First-principles data

We ran r²SCAN+rVV10 on cubic intermetallic LiRhAl2 [Fm-3m, #225] and found that its D(E) averaged from about 0.2 eV below to about 0.2 eV above E_F is 0.351 states/eV per atom and its mean magnitude of the group velocity on the Fermi surface is 8.579 10⁵ m/s.

When Ru hopping between interstitial positions in InP (indium phosphide) (+1 charge state, unpaired electrons: 3) is calculated with DFT (r2SCAN) (remark: The search reached its limit of time before it had tried every likely hop, so a lower path is likelier than usual), the migration energy for three-dimensional diffusion is 0.57 eV.

When TiMo2S8 [P-3m1] is calculated with r²SCAN+D3(BJ), the atomic volume is 23.5 Å³ per atom.

We ran DFT (r2SCAN) on monoclinic intermetallic Co3Pd4 [C2/m, #12] and found that its orbital-resolved DOS at E_F for Co 3d (eV⁻¹ per Co atom) is 0.89 and its orbital-resolved DOS at E_F for Pd 4d (eV⁻¹ per Pd atom) is 0.36.

We ran DFT (r2SCAN) on orthorhombic intermetallic TiCuZnGa [Pmmm, #47] and found that its atomic volume is 14.2 Å³ per atom.

We ran DFT (r2SCAN) on tetragonal intermetallic Rh2PdAl3 [P4/mmm, #123] and found that its unscreened free-carrier plasma energy ħω_p is 5.35 eV, its lowest principal unscreened plasma frequency is 4.52 eV, its lowest plasmon energy ħω_pl is 19.68 eV, its −ε′/ε″ (633 nm) is 0.37, its solar absorptivity of the opaque material is 40 % and its visible light transmittance of a 10 nm film is 42 %.

When a-(SnO2)0.574(SiO2)0.205(MgO)0.195(Ga2O3)0.026 is calculated with r²SCAN+rVV10 (remark: a learned potential made the glass; this method failed its lab check; its conductivities tend to be low), the thermal conductivity (Allen-Feldman, 100 K) is 0.409 W/(m K), the thermal conductivity (Allen-Feldman, 150 K) is 0.556 W/(m K), the thermal conductivity (Allen-Feldman, 200 K) is 0.655 W/(m K), the thermal conductivity (Allen-Feldman, 250 K) is 0.723 W/(m K), the thermal conductivity (Allen-Feldman, 400 K) is 0.830 W/(m K) and the thermal conductivity (Allen-Feldman, 500 K) is 0.862 W/(m K).

When orthorhombic intermetallic MgHf6Zr [Amm2, #38] is calculated with DFT (r2SCAN), the interband imaginary permittivity ε″ at 0.5 eV is 86, the interband imaginary permittivity ε″ at 0.75 eV is 58, the interband imaginary permittivity ε″ at 1 eV is 45, the interband imaginary permittivity ε″ at 1.25 eV is 35, the interband imaginary permittivity ε″ at 1.5 eV is 26 and the interband imaginary permittivity ε″ at 2 eV is 20.

When v_O in β-BeO is calculated with DD-RSH-CAM (remark: further charges may be stable), the (+2/+1) CTL above the VBM is 5.40 eV, the (+2/+1) CTL below the CBM is 5.94 eV, the (+1/0) CTL above the VBM is 5.64 eV, the (+1/0) CTL below the CBM is 5.70 eV, the (0/−2) CTL above the VBM is 9.63 eV and the (0/−2) CTL below the CBM is 1.71 eV.

We ran r²SCAN+rVV10 with HSE06 band edges on v_As in monoclinic ZnAs2O4 [P21/c, #14] (at (0.01, 0.73, 0.09), Wyckoff 4e, for the growth condition that minimizes the defect's E_f) and found that its E_f(q = -1, E_F = E_VBM) is 4.76 eV and its E_f(q = -3, E_F = E_VBM) is 11.89 eV.

We ran DFT (r2SCAN) on rhombohedral Ag3VS3Te [R3m, #160] (remark: doubtful) and found that its electron band mass is 3.91 mₑ.

We ran DFT (r2SCAN) on monoclinic BiScO3 (bismuth scandium oxide) [P21/c, #14] and found that its hull distance is 57 meV per atom, its energy of cohesion is 5.48 eV atom⁻¹, its crystal density is 7.16 g/cm^3 and its formation energy with SOC is -2.427 eV atom⁻¹.